Computed values

According to HSE, Sr$_3$Ga$_2$O$_6$ (space group I4/mmm) has a theoretical band-gap energy of 2.85 eV.